DFT results

crystal & symmetry & theory & result \\
\hline
Ca$_6$Bi$_2$PS & P2$_1$/c & r2SCAN+rVV10 & nearest neighbours (Ca–P) 2.74 Å; nearest neighbours (Ca–S) 2.76 Å; nearest neighbours (Ca–Bi) 3.19 Å \\
CsVIO$_6$ & P312 & r²SCAN & nearest neighbours (I–O) 1.90 Å; nearest neighbours (V–O) 1.93 Å; nearest neighbours (Cs–O) 3.08 Å \\
ordered BaTe$_{0.75}$Se$_{0.25}$ & Cmmm & r2SCAN+rVV10 & nearest neighbours (Ba–Se) 3.39 Å; nearest neighbours (Ba–Te) 3.46 Å \\
Sc6Bi5Te & C2/m & r2SCAN+rVV10 & nearest neighbours (Sc–Bi) 2.96 Å; nearest neighbours (Sc–Te) 3.00 Å \\
Cr$_2$S$_2$ICl & Pmm2 & r2SCAN+rVV10 & nearest neighbours (Cr–Cl) 2.39 Å; nearest neighbours (Cr–S) 2.40 Å; nearest neighbours (Cr–I) 2.68 Å \\
Sr$_2$MgSnO$_5$ & Cmc2$_1$ & r²SCAN & nearest neighbours (Mg–O) 1.93 Å; nearest neighbours (Sn–O) 2.05 Å; nearest neighbours (Sr–O) 2.43 Å \\
Sr$_2$LaPaS$_6$ & R3 & r2SCAN+rVV10 & nearest neighbours (Pa–S) 2.64 Å; nearest neighbours (La–S) 2.82 Å; nearest neighbours (Sr–S) 2.93 Å \\
CuNiF2 & R-3m & r2SCAN+U+rVV10 & nearest neighbours (Ni–F) 1.98 Å; nearest neighbours (Cu–F) 2.83 Å \\
Sc$_3$IrAg$_2$ & Cmmm & r²SCAN & nearest neighbours (Sc–Ir) 2.79 Å; nearest neighbours (Sc–Ag) 2.85 Å \\
Li$_3$Ho$_3$ZrS$_8$ & R$\bar{3}$m & r²SCAN & nearest neighbours (Zr–S) 2.58 Å; nearest neighbours (Ho–S) 2.70 Å; nearest neighbours (Li–S) 2.70 Å \\
Ti$_6$FeCo & I4/mmm & r²SCAN & nearest neighbours (Ti–Co) 2.58 Å; nearest neighbours (Ti–Fe) 2.58 Å; nearest neighbours (Ti–Ti) 2.84 Å \\
Li3Rh2NpSe6 & C2/m & r²SCAN & nearest neighbours (Rh–Se) 2.54 Å; nearest neighbours (Li–Se) 2.57 Å; nearest neighbours (Np–Se) 2.86 Å \\
La$_2$Pd$_3$Si$_5$ & Ibam & r²SCAN & nearest neighbours (Pd–Si) 2.47 Å; nearest neighbours (La–Si) 3.14 Å \\
Eu$_2$FeSbO$_7$ & Imma & r2SCAN+U & nearest neighbours (Sb–O) 1.97 Å; nearest neighbours (Fe–O) 2.02 Å; nearest neighbours (Eu–O) 2.22 Å \\
La$_4$Pt$_9$Al$_{24}$ & P$\bar{1}$ & r²SCAN & nearest neighbours (Pt–Al) 2.53 Å; nearest neighbours (La–Al) 3.13 Å \\
LaNi$_4$Ga & Cmmm & r²SCAN & nearest neighbours (Ni–Ga) 2.48 Å; nearest neighbours (Ni–Ni) 2.48 Å; nearest neighbours (La–Ni) 2.80 Å \\